Calculated properties

UV2 (Fd-3m), +4.5% strain along the [001] axis, no transverse cell relaxation
functional: r²SCAN
lowest optical phonon at the zone centre (negative if imaginary): 78.43 cm⁻¹

In3Sc3Se8Zr (R-3m), Sc-on-Zr antisite defect, defect formation energy minimized over growth conditions
functional: r²SCAN+rVV10 with HSE06 band edges
formation energy with Fermi level in mid gap: -0.15 eV

C12H12CoO6 (P21/c)
functional: r²SCAN+rVV10
mean electron effective mass: 3.80 electron masses

LiGaSi (F-43m)
functional: r²SCAN
density: 3.52 g/cm³
energy above competing phases: 46 meV/atom
cohesive energy: 3.24 eV/atom

bilayer with Mo0.5W0.5Te2 on top of PtSSe
functional: r²SCAN+rVV10
binding energy: 15.80 meV/Å²
spacing: 3.69 Å
interface dipole: -0.059 eV

CsFNpSe2 (P21/m)
functional: r²SCAN+rVV10
formation energy: -2.25 eV per atom

B2Ga2P3Sb (R3m)
functional: GGA-PBEsol
computed band gap: 0.51 eV

AgAu6Fe2 (C2/m)
functional: GGA-PBEsol
density of states within about 0.2 eV of the Fermi level: 0.918 states/eV per atom
spin polarisation near the Fermi level: -68.74 %
largest spin moment on one atom: 3.080 μB